1. CdZnSeTe (Cm): PBEsol volume of the unit cell 448.8 Å³, number of formula units Z 4, volume per atom 28.05 Å³
2. Ca₄Pt (Pm3̄m): LDA conventional cell volume (Z = 1) 167.4 Å³
3. MgNbS₂Cl (P3m1): r2SCAN+rVV10 unit cell volume (5 atoms) 93.50 Å³
4. zinc-blende GaP (F-43m): PBE volume of the unit cell (Z = 4) 170.4 Å³
5. ε-FeSi (P213): PBEsol volume of the unit cell (Z = 4) 85.38 Å³, volume per atom 10.67 Å³
6. NiCuSn₂ (P3̄m1): r2SCAN conventional cell volume (4 atoms) 70.84 Å³
7. Pt₃Bi₂Se₂ (I2₁3): r2SCAN unit cell volume 637.8 Å³, number of formula units Z 4, volume per atom 22.78 Å³
8. Ag2GaBSe4 (I-42m): SevenNet-0 (machine-learned potential) volume of the unit cell 363.1 Å³, number of atoms in the cell 16
9. MgAg2GeSSe3 (Cm): HSE06 unit cell volume (Z = 2) 402.5 Å³
10. Mg₄P₆N₁₂Te (P1): r2SCAN volume of the conventional unit cell 291.6 Å³, number of formula units Z 1
11. KFeO₆Cl (P312): r2SCAN conventional cell volume (9 atoms) 114.6 Å³
12. ordered Mg₀.₇₅Zn₀.₂₅O (Pm3̄m): LAK volume of the conventional unit cell 76.07 Å³, number of atoms in the cell 8, volume per atom 9.508 Å³
13. Ca₄BiTe₂Br (Cccm): WC unit cell volume (32 atoms) 997.7 Å³
14. Li₂AgF₃ (P3̄m1): PBEsol0 unit cell volume (6 atoms) 58.39 Å³, volume per atom 9.731 Å³
15. TaRe₂MoP₄ (P3m1): PET-OMAD-S (machine-learned potential) volume of the unit cell 114.6 Å³, number of atoms in the cell 8
16. face-centered cubic tantalum: optB88-vdW conventional cell volume 74.63 Å³, number of atoms in the cell 4
17. Cs₃Y₂ThS₆ (C2/m): r2SCAN+rVV10 unit cell volume (Z = 2) 698.2 Å³
18. Bi₂Te₂Se (C2/m): r2SCAN+D3(BJ) unit cell volume 329.8 Å³, number of atoms in the cell 10
19. NaSnP (P6₃mc): PBEsol cell volume 150.7 Å³, number of formula units Z 2
20. ZnInAsS (R3m): HSE06+D3 conventional cell volume (hexagonal axes) 282.2 Å³, number of atoms in the cell 12
21. ZnS (P63/mmc): PBEsol volume of the unit cell (4 atoms) 64.03 Å³
22. CaFe₁₁O₁₆ (P4̄m2): HSE06 conventional cell volume (28 atoms) 308.3 Å³
23. BeZnGeSiAs₄ (I4̄): PBEsol unit cell volume 327.4 Å³, number of formula units Z 2
24. Ba₂LuBiO₆ (C2/m): SCAN volume of the unit cell 309.7 Å³, number of atoms in the cell 20